1. monoclinic K₂Mg(SO₄)₂·6H₂O (P2₁/c): r2SCAN shifted to the HSE06 gap refractive index in the long-wavelength limit 1.49, high-frequency dielectric constant 2.21, real refractive index (589 nm) 1.49, long-wavelength birefringence 0.012, Δn(589 nm) 0.012, constringence 87 [lab value: refractive index = 1.4629 (picromerite, at 589 nm), size of the birefringence = 0.015 (picromerite)]
2. Cu16Cd8HfSn7Te32 (I-42m): r2SCAN+rVV10 ρ_calc 6.09 g/cc, E_hull (compound itself excluded from the hull) 32 meV atom⁻¹, cohesive energy Ec 3.17 eV/atom
3. orthorhombic TaCoRuIr (Pmmm): DFT (r2SCAN) reflectivity (450 nm) 60 %, reflectivity (550 nm) 59 %, reflectivity (633 nm) 58 %, reflectivity (650 nm) 57 %
4. trigonal BiGeSbO₆ (P312): DFT (r2SCAN) longitudinal e_max 0.28 C/m2, longitudinal piezoelectric d constant maximised over direction 2.0 pC/N, maximum shear piezoelectric charge constant 4.3 pC/N, hydrostatic charge coefficient dh (absolute value) 0.0 pC/N, maximum longitudinal g coefficient 10.0 mV m/N, largest electromechanical coupling k_t² 0.1 %